MgSiXe₄F₁₄ (space group I4) was studied in r2SCAN+rVV10, where its net magnetic moment equals 0.00 μB/formula unit.
Within r²SCAN, Li2SrMgF6 (space group R3) is found to have a magnetic moment per formula unit of 0.00 μB.